Crystal & Space group & Case & Functional & Remark & Result \\
\hline
monoclinic Ag2SbF8 & C2/m & - & HSE & - & calculated band gap Eg 0.0 eV \\
cubic MgRhCu4 & F-43m & - & r²SCAN & - & L* 86; CIE a* 0.00; b* (CIELAB color) 1; CIELAB chroma C* 1 \\
Ca2GeSiN4 & I-4 & electrons & r2SCAN+SOC & - & maximum power factor divided by relaxation time at room temperature 24 ×10¹⁰ W/(m K² s); maximum power factor divided by relaxation time at 600 K 41 ×10¹⁰ W/(m K² s); maximum power factor divided by relaxation time at 900 K 47 ×10¹⁰ W/(m K² s) \\
La12Co6Al & Im-3 & - & r²SCAN & - & net magnetic moment μ 0.0 Bohr magnetons per atom \\
a-Al2O3 covered by RhZr & - & - & r²SCAN & a learned potential made the glass & Φm of the separated electrode 3.347 eV; work of separation W_sep without relaxation 2.978 J/m2 \\
K2O & - & sheet & r²SCAN & - & min. optical phonon freq. at Γ (imag. as negative) 132.4 1/cm \\
HgCdO2 & R-3m & (10-14) surface, ending in O over HgCd, from the bulk band edges & r²SCAN & - & surface ionization energy 6.6 eV \\
B19 WIr & - & +1.5% biaxial strain in the (100) plane & WC & - & N(E) within ~0.2 eV of EF 0.650 states/eV per atom; average Fermi velocity 5.480 10⁵ m/s \\
TlCaBiI6 & P312 & - & r2SCAN+rVV10 & - & magnitude of e²qQ/h at the I site 566 MHz; highest nuclear quadrupole resonance frequency of iodine 160 MHz \\
cubic ScHfIrPd & F-43m & neutral antisite hafnium on the iridium sublattice, 32-atom cell & MS1 & - & N(E) within ~0.4 eV of EF 0.737 states/eV per atom \\
Nb4NiInC2 & P-6m2 & - & r²SCAN & - & calculated band gap Eg 0.0 eV \\
trigonal CeH2P2O6 & P-3m1 & 2D sheet, 2 layers & LDA & - & calculated smallest direct gap 1.400 eV \\
C14 ScMn2 & P63/mmc & - & r2SCAN+rVV10 & - & net magnetic moment μ 0.0 Bohr magnetons per atom \\
rhombohedral MgNi2In4(11-20) slab & R-3m & 10.7 Å film & HSE & - & calculated band gap Eg 0.0 eV \\
PbCl2-type BaBrCl(001) slab & - & top layer Cl, then Ba & r2SCAN+rVV10 & - & bulk CBM minus lowest unoccupied surface-state energy 0.12 eV; isotropic surface stress f (tensile positive) -0.2 N/m \\
tetragonal Y2MnCu3Ga4 & P-4m2 & - & r²SCAN & - & mean Bader effective charge QB of Y 1.72 e; mean Bader effective charge QB of Mn 0.31 e; mean Bader effective charge QB of Cu -0.67 e; mean Bader effective charge QB of Ga -0.44 e \\
BaSrSnBr6 & P42nm & - & r2SCAN+rVV10 & - & Ba 5p orbital occupancy per atom 6.0; centroid of the occupied Ba 5p PDOS (E_VBM = 0) -11.87 eV; Sn 5s orbital occupancy per atom 2.0; centroid of the occupied Sn 5s PDOS (E_VBM = 0) -4.63 eV; Sn 5p orbital occupancy per atom 1.4; Br 4p orbital occupancy per atom 5.7 \\
trigonal NaLiBe2P2 & P-3m1 & - & GGA-PBEsol & - & min. optical phonon freq. at Γ (imag. as negative) 117.2 1/cm; mean clamped-ion dielectric constant 8.805; static refractive index n(0) averaged over directions 2.967 \\
Mg6HfS8 & Fm-3m & (210) surface, ending in HfS2 (out of Mg2HfS4) over Mg4S4, from the bulk band edges & r²SCAN & - & E_vac − E_CBM 3.3 eV \\
orthorhombic TiGeO4 & Cmmm & antisite titanium on the germanium sublattice, in the growth that favours it most & r2SCAN with HSE06 band edges & - & defect formation energy E^f for a mid-gap Fermi level 0.29 eV \\
BaLaAgSeS2 & Cmcm & - & r2SCAN+rVV10 and r2SCAN & - & average LO phonon energy 26 meV \\
hexagonal Mg4RhIrSi2 & P-6m2 & - & r²SCAN & - & interband part of Im ε(ω) at a photon energy of 3 eV 9.7; interband part of Im ε(ω) at a photon energy of 5 eV 8.0 \\
Fe2(C2O4)(HPO4)2·4H2O & P21/c & - & r2SCAN+U+rVV10 & - & formation energy per atom -1.5 eV/atom \\
tetragonal La2Sc2Sn2O & I4/mmm & - & r²SCAN & - & interband part of Im ε(ω) at a photon energy of 0.5 eV 27; interband part of Im ε(ω) at a photon energy of 0.75 eV 19; interband part of Im ε(ω) at a photon energy of 1 eV 17; interband part of Im ε(ω) at a photon energy of 1.25 eV 16; interband part of Im ε(ω) at a photon energy of 1.5 eV 15; interband part of Im ε(ω) at a photon energy of 2 eV 14 \\
CoIr6B3 & P21/m & - & r²SCAN & - & worst-axis resistivity scaling figure of merit ρ0 × λ 69.6 ×10⁻¹⁶ Ω m²; current spin polarisation P 10 % \\
orthorhombic KNb3O6(SeO3)2 & Pbcm & - & r²SCAN & - & NN Se–O separation 1.71 Å; NN Nb–O separation 1.79 Å; NN K–O separation 2.90 Å \\
tetragonal CsCdAs & P4/nmm & - & r2SCAN+rVV10 & - & energy above the convex hull 0.0 meV per atom; cohesive energy per atom 2.29 eV/atom; mass per unit volume 5.75 g/cm³ \\
Ba7AgGa5Se15 & P31c & - & r2SCAN+rVV10 & - & Ag 4d orbital occupancy per atom 9.9; centroid of the occupied Ag 4d PDOS (E_VBM = 0) -3.06 eV; Ba 5p orbital occupancy per atom 6.0; centroid of the occupied Ba 5p PDOS (E_VBM = 0) -12.47 eV; Ga 4s orbital occupancy per atom 1.0; centroid of the occupied Ga 4s PDOS (E_VBM = 0) -7.22 eV \\
orthorhombic Nb12SnSb3 & Pmmm & - & r²SCAN & - & Sb 5s orbital occupancy per atom 1.3; EF-referenced center of mass of the occupied Sb 5s partial DOS -10.53 eV; Sb 5p orbital occupancy per atom 3.3; EF-referenced center of mass of the occupied Sb 5p partial DOS -4.12 eV \\
ZnAl10O16 & R3m & Al on Zn's site, in the growth that favours it most & r2SCAN with HSE06 band edges & - & defect formation energy ΔHD,q (q = +1, EF = EV) -3.81 eV; defect formation energy ΔHD,q (q = 0, EF = EV) 2.52 eV; defect formation energy ΔHD,q (q = -1, EF = EV) 9.45 eV \\
tetragonal Al2CTe(101) slab & I-42d & - & r2SCAN+rVV10 & - & surface ionization energy 4.7 eV \\
monoclinic ScNb5C6 & C2/m & spin-orbit: if heavy & r2SCAN with the coupling to phonons & - & linear specific heat coefficient γel (r2SCAN, incl. any SOC correction) 13.85 mJ/(mol K²) \\